First-principles data

Within optB88-vdW, the (101̄0) surface plane of rhombohedral rubidium gold chloride (Rb₂AuCl) (No. 166) (8.1 Å slab) is found to have a surface electron affinity χ of 2.65 eV. a (1 0 0)-oriented monoclinic Cu(OH)F surface (No. 14) (terminated by H over F, from the bulk band edges) was studied in r2SCAN+rVV10, where its surface electron affinity χ equals 4.03 eV. a (112̄0)-oriented trigonal KNaTeO₃·3H₂O surface (No. 159) (terminated by H (out of OH) over O₂H (out of O₃H), H and O, from the bulk band edges) was studied in HSE, where its surface electron affinity χ equals 0.55 eV. The (0 0 1) surface plane of tetragonal V₃O₆(AsO₄) (No. 115) (terminated by 5 O over V, from the bulk band edges) was studied in r2SCAN+rVV10, where its surface electron affinity χ equals 6.09 eV.